Simulation summary

Calculations on hole transport in Sb2 Se2 Te1 (space group R3m) with r2SCAN+SOC (remark: The undoped crystal's own electrons and holes change the coefficient by 10 μV/K or more up to 10¹⁹ per cm³ at 600 K and up to 10²⁰ at 900 K, and the second set's often at heavier doping and lower temperature too. Those values hang on the gap, and on giving electrons and holes the same relaxation time. r2SCAN usually makes a gap too narrow. HSE06 gives these bands a gap of 0.32 eV) yield a 900 K Seebeck coefficient when doped to 1e+18 carriers per cubic centimeter of 63 μV K⁻¹, a 900 K Seebeck coefficient when doped to 1e+19 carriers per cubic centimeter of 174 μV K⁻¹, a 900 K Seebeck coefficient when doped to 1e+20 carriers per cubic centimeter of 274 μV K⁻¹ and a 900 K Seebeck coefficient when doped to 1e+21 carriers per cubic centimeter of 122 μV K⁻¹.
Calculations on conduction-band electrons in chalcopyrite AgGaS2 with r2SCAN+SOC yield a 900 K Seebeck coefficient when doped to 1e+18 carriers per cubic centimeter of -425 μV K⁻¹, a 900 K Seebeck coefficient when doped to 1e+19 carriers per cubic centimeter of -234 μV K⁻¹ and a 900 K Seebeck coefficient when doped to 1e+20 carriers per cubic centimeter of -87 μV K⁻¹.
Calculations on hole transport in As1 O1 Ru1 Tb1 (space group P4/nmm) with r2SCAN+SOC (remark: The undoped crystal's own electrons and holes change the coefficient by 10 μV/K or more up to 10²¹ per cm³ at 300 K, up to 10²¹ at 600 K and up to 10²¹ at 900 K, and the second set's often at heavier doping and lower temperature too. Those values hang on the overlap, and on giving electrons and holes the same relaxation time. r2SCAN can close a real gap. In the DFT code and without spin-orbit coupling, HSE06 gives these bands no gap) yield a 900 K Seebeck coefficient when doped to 1e+18 carriers per cubic centimeter of 10 μV K⁻¹, a 900 K Seebeck coefficient when doped to 1e+19 carriers per cubic centimeter of 10 μV K⁻¹, a 900 K Seebeck coefficient when doped to 1e+20 carriers per cubic centimeter of 10 μV K⁻¹ and a 900 K Seebeck coefficient when doped to 1e+21 carriers per cubic centimeter of 7 μV K⁻¹.
With HSE06+SOC, we obtain for holes in Sr5Sn2P6 (space group Pbam) a 900 K Seebeck coefficient when doped to 1e+18 carriers per cubic centimeter of 603 μV K⁻¹, a 900 K Seebeck coefficient when doped to 1e+19 carriers per cubic centimeter of 458 μV K⁻¹, a 900 K Seebeck coefficient when doped to 1e+20 carriers per cubic centimeter of 262 μV K⁻¹ and a 900 K Seebeck coefficient when doped to 1e+21 carriers per cubic centimeter of 83 μV K⁻¹.
With r2SCAN+SOC, we obtain for conduction-band electrons in Ba2 Mg1 O6 Se1 (space group Fm-3m) a 900 K Seebeck coefficient when doped to 1e+18 carriers per cubic centimeter of -502 μV K⁻¹, a 900 K Seebeck coefficient when doped to 1e+19 carriers per cubic centimeter of -307 μV K⁻¹ and a 900 K Seebeck coefficient when doped to 1e+20 carriers per cubic centimeter of -133 μV K⁻¹.
With r2SCAN+SOC, we obtain for conduction-band electrons in Ca1 H4 Rb2 (space group I4/mmm) a 900 K Seebeck coefficient when doped to 1e+18 carriers per cubic centimeter of -719 μV K⁻¹, a 900 K Seebeck coefficient when doped to 1e+19 carriers per cubic centimeter of -520 μV K⁻¹, a 900 K Seebeck coefficient when doped to 1e+20 carriers per cubic centimeter of -323 μV K⁻¹ and a 900 K Seebeck coefficient when doped to 1e+21 carriers per cubic centimeter of -137 μV K⁻¹.
Calculations on hole transport in Cu(C4H4N2)(SCN) (space group P21) with r2SCAN+SOC yield a 900 K Seebeck coefficient when doped to 1e+18 carriers per cubic centimeter of 765 μV K⁻¹, a 900 K Seebeck coefficient when doped to 1e+19 carriers per cubic centimeter of 572 μV K⁻¹, a 900 K Seebeck coefficient when doped to 1e+20 carriers per cubic centimeter of 373 μV K⁻¹ and a 900 K Seebeck coefficient when doped to 1e+21 carriers per cubic centimeter of 172 μV K⁻¹.
With r2SCAN+SOC, we obtain for conduction-band electrons in Ga2 O7 Si2 (space group P21/c) a 900 K Seebeck coefficient when doped to 1e+18 carriers per cubic centimeter of -521 μV K⁻¹, a 900 K Seebeck coefficient when doped to 1e+19 carriers per cubic centimeter of -325 μV K⁻¹ and a 900 K Seebeck coefficient when doped to 1e+20 carriers per cubic centimeter of -146 μV K⁻¹.
With r2SCAN+SOC, we obtain for holes in Y3CuO6 (space group P-1) (remark: The undoped crystal's own electrons and holes change the coefficient by 10 μV/K or more up to 10¹⁸ per cm³ at 900 K, and the second set's often at heavier doping and lower temperature too. Those values hang on the gap, and on giving electrons and holes the same relaxation time. r2SCAN usually makes a gap too narrow. HSE06 gives these bands a gap of 2.26 eV) a 900 K Seebeck coefficient when doped to 1e+18 carriers per cubic centimeter of 437 μV K⁻¹, a 900 K Seebeck coefficient when doped to 1e+19 carriers per cubic centimeter of 589 μV K⁻¹, a 900 K Seebeck coefficient when doped to 1e+20 carriers per cubic centimeter of 400 μV K⁻¹ and a 900 K Seebeck coefficient when doped to 1e+21 carriers per cubic centimeter of 205 μV K⁻¹.
With r2SCAN+SOC, we obtain for electrons in InGaS2 (space group I4/mcm) (remark: The undoped crystal's own electrons and holes change the coefficient by 10 μV/K or more up to 10¹⁹ per cm³ at 300 K, up to 10²⁰ at 600 K and up to 10²⁰ at 900 K, and the second set's often at heavier doping and lower temperature too. Those values hang on the overlap, and on giving electrons and holes the same relaxation time. r2SCAN can close a real gap. HSE06 gives these bands no gap) a 900 K Seebeck coefficient when doped to 1e+18 carriers per cubic centimeter of -3 μV K⁻¹, a 900 K Seebeck coefficient when doped to 1e+19 carriers per cubic centimeter of -9 μV K⁻¹ and a 900 K Seebeck coefficient when doped to 1e+20 carriers per cubic centimeter of -55 μV K⁻¹.
Calculations on conduction-band electrons in Ge1 Ir1 P1 (space group Pmn21) with HSE06+SOC yield a 900 K Seebeck coefficient when doped to 1e+18 carriers per cubic centimeter of 93 μV K⁻¹, a 900 K Seebeck coefficient when doped to 1e+19 carriers per cubic centimeter of -219 μV K⁻¹, a 900 K Seebeck coefficient when doped to 1e+20 carriers per cubic centimeter of -265 μV K⁻¹ and a 900 K Seebeck coefficient when doped to 1e+21 carriers per cubic centimeter of -105 μV K⁻¹.
With r2SCAN+SOC, we obtain for hole transport in CsC4O3N2H4I (space group P-1) a 900 K Seebeck coefficient when doped to 1e+18 carriers per cubic centimeter of 758 μV K⁻¹, a 900 K Seebeck coefficient when doped to 1e+19 carriers per cubic centimeter of 560 μV K⁻¹, a 900 K Seebeck coefficient when doped to 1e+20 carriers per cubic centimeter of 361 μV K⁻¹ and a 900 K Seebeck coefficient when doped to 1e+21 carriers per cubic centimeter of 160 μV K⁻¹.